| Formula | Symmetry | Functional | Conventional cell volume [Å³] | Number of atoms in the cell |
|---|---|---|---|---|
| A15 Mo3Si | Pm-3n, no. 223 | HISS | 113.6 | 8 |